Calculated properties

- CaFS2Sc [P4/nmm, #129]: DFT-r2SCAN me* 0.46 m_0
- NaLiY2Te4 [P2/m]: r²SCAN+rVV10 me* 0.46 m_0
- RbLaO2 [P63/mmc]: DFT-r2SCAN me* 0.82 m_0
- CdMgSe4Zn2 [P-42m, #111]: DFT-r2SCAN me* 0.14 m_0
- BaBiEu2Na3Sb2 [Amm2, #38]: r²SCAN+rVV10 me* 0.29 m_0
- GeSi3Sn2 [I-4m2, #119]: HLE17 me* 0.04 m_0
- CdMgS3Zn [Cm, #8]: PBEsol+U me* 0.19 m_0
- BaCaSn [Pnma]: DFT-r2SCAN me* 0.31 m_0
- Ba2GaMnS5 [Cmc21, #36]: r²SCAN+rVV10 me* 1.90 m_0
- GeHfO3 [R3m, #160]: DFT-r2SCAN me* 0.64 m_0
- MoSe2Te2W [P-6m2, #187]: r²SCAN+rVV10 me* 0.71 m_0
- KAgZnSe2 [Cmme]: r²SCAN+rVV10 me* 0.28 m_0
- CaSn3PbS5 [Imm2]: r²SCAN+rVV10 (remark: doubtful: the gap is so narrow that the bands may be inverted) me* 0.20 m_0